First-principles data

crystal & space group & method & result \\
\hline
tetragonal SrCaRuO$_4$ & #107 & DFT-r2SCAN & λ$_{dip}$ (reflectance) 400 nm; minimum reflectance of the dip 15 % \\
orthorhombic NbRhPt & #63 & DFT-r2SCAN & reflectance (λ = 450 nm) 54 %; reflectance (λ = 550 nm) 56 %; reflectance (λ = 633 nm) 60 %; reflectance (λ = 650 nm) 60 % \\